Calculated properties

We ran r²SCAN+rVV10 on Cu3Ga2P4 (P-42m, tetragonal) and found that its net moment is 0.00 μB per atom.